DFT results

Calculations on AgAu6Zn5 in Cmmm, No. 65 with r2SCAN meta-GGA yield a bulk resistivity times mean free path along the axis where the product is largest of 10.7 ×10⁻¹⁶ Ω m².

Calculations on SrNi4Zn8 in I4/mmm, No. 139 with r2SCAN meta-GGA yield a bulk resistivity times mean free path along the axis where the product is largest of 18.8 ×10⁻¹⁶ Ω m².

With r2SCAN meta-GGA, we obtain for Y2Pt4Zn3 in Cmce, No. 64 a bulk resistivity times mean free path along the axis where the product is largest of 36.0 ×10⁻¹⁶ Ω m².

With r2SCAN meta-GGA, we obtain for Ni3Ge2 in Cmcm a bulk resistivity times mean free path along the axis where the product is largest of 14.3 ×10⁻¹⁶ Ω m².